## In3GaAlAsSb4 (space group Pm)
DFT (PBEsol) results
unit cell volume: 615.9 Å³
number of formula units Z: 2
volume per atom: 30.79 Å³

## ordered Ta5Ge2.5Si0.5 (space group Fmm2)
MACE-MPA-0 (machine-learned potential) results
unit cell volume: 1050 Å³
number of atoms in the cell: 64

## BiScOS2 (space group P4/nmm)
MACE-MPA-0 (machine-learned potential) results
cell volume V: 197.2 Å³
number of atoms in the cell: 10

## Ta2CuAl3 (space group R-3m)
mBEEF results
cell volume V (hexagonal axes, Z = 3): 262.4 Å³

## InGa4YN6 (space group P3m1)
MACE-MPA-0 (machine-learned potential) results
volume of the conventional unit cell: 161.8 Å³
number of atoms in the cell: 12
volume per atom: 13.48 Å³

## Hf12Al4C9 (space group P-31m)
DFT (r2SCAN) results
unit cell volume (Z = 1): 362.2 Å³
volume per atom: 14.49 Å³

## spinel CdCr2S4 (space group Fd-3m)
DFT (r2SCAN) results
volume of the conventional unit cell: 1090 Å³
number of formula units Z: 8

## RbPO3 (space group C222_1)
DFT (r2SCAN) results
cell volume V: 344.0 Å³
number of atoms in the cell: 20
volume per atom: 17.20 Å³